DFT results

With r²SCAN+U, we obtain for rhombohedral LaCeAl2O6 (space group R32) an electron occupation of the 4f subshell per cerium atom of 1.2, a cerium 4f band centre (filled states only, valence band top at zero) of -0.35 eV, an electron occupation of the 3p subshell per aluminum atom of 0.6, an aluminum 3p band centre (filled states only, valence band top at zero) of -6.07 eV, an electron occupation of the 2p subshell per oxygen atom of 5.0 and an oxygen 2p band centre (filled states only, valence band top at zero) of -4.34 eV. Calculations on tetragonal Ni8Rh (space group I4/mmm) with r2SCAN yield an electron occupation of the 3d subshell per nickel atom of 8.8, an occupied Ni 3d band centre relative to E_F of -2.40 eV, an electron occupation of the 4d subshell per rhodium atom of 8.4 and an occupied Rh 4d band centre relative to E_F of -3.30 eV. With r2SCAN, we obtain for CaYPt2Ga4 (space group Amm2) an electron occupation of the 4d subshell per yttrium atom of 2.1, an occupied Y 4d band centre relative to E_F of -2.72 eV, an electron occupation of the 5d subshell per platinum atom of 9.0, an occupied Pt 5d band centre relative to E_F of -3.64 eV, an electron occupation of the 4s subshell per gallium atom of 1.2 and an occupied Ga 4s band centre relative to E_F of -6.62 eV. With r2SCAN, we obtain for monoclinic Ce6Ru2Hg (space group C2/m) an electron occupation of the 5d subshell per cerium atom of 2.5, an occupied Ce 5d band centre relative to E_F of -1.75 eV, an electron occupation of the 4f subshell per cerium atom of 1.1, an occupied Ce 4f band centre relative to E_F of -0.72 eV, an electron occupation of the 4d subshell per ruthenium atom of 7.1 and an occupied Ru 4d band centre relative to E_F of -2.68 eV.